β-SnS (Cmcm)
functional: AFQMC on cohesion (with the RPA's size correction)
atomisation energy per atom calculated with AFQMC: 3.732 eV per atom
relative correlation contribution to the cohesive energy: 56 %
expt.: SnS (Pnma): cohesive energy = 682 kJ/mol (heats of formation)

calcite-type AlBO$_3$
functional: AFQMC on cohesion (with the RPA's size correction)
atomisation energy per atom calculated with AFQMC: 6.60 eV per atom
relative correlation contribution to the cohesive energy: 28 %